When Na₃BiPu₂Te₆ (C2/m, monoclinic) is calculated with HSE06, the calculated band gap is 1.95 eV.
When C₁₀H₁₀S₈ (P1̄, triclinic) is calculated with r2SCAN+rVV10, the electron mass (at 18° from [110]) is 4.9 m_e, the electron mass (at 12° from [1−10]) is 10 m_e and the electron mass (at 8° from the normal to the ab plane) is 29 m_e.
When AgVP₂O₇ (P2₁/c, monoclinic) is calculated with r2SCAN+U, the electron mass (at 18° from the normal to the bc plane) is 18 m_e and the electron mass (along b) is 35 m_e.
When P-3m1 PtS2(0001) on P-3m1 Pd3P2S8(0001) is calculated with r2SCAN+rVV10, the work of separation is 0.118 J/m², the shortest distance across is 3.45 Å and the interface dipole is 0.125 eV.
We ran r2SCAN on the BeGeAs₂(110) surface (I4̄2d, tetragonal) and found that its surface ionization energy is 5.26 eV.
We ran r2SCAN+rVV10 on strontium hafnium sulfide (C2/m, monoclinic) and found that its field gradient Vzz (Sr) is -2.51 ×10²¹ V/m², its field gradient's asymmetry (Sr) is 0.52, its quadrupole coupling size (Sr) is 18.5 MHz, its highest NQR line (Sr) is 3.02 MHz, its field gradient Vzz (Hf) is -3.69 ×10²¹ V/m² and its field gradient's asymmetry (Hf) is 0.81.
When AgCd₂GaTe₄ (I4̄2m, tetragonal) is calculated with r2SCAN+rVV10, the percent change of axes for 1 percent of volume (a) is 0.33 and the percent change of axes for 1 percent of volume (c) is 0.34.
When FeRuIr2 (Pmmm) is calculated with r2SCAN, the sizes of spin moments (with spin-orbit coupling, Fe) is 3.06 μB.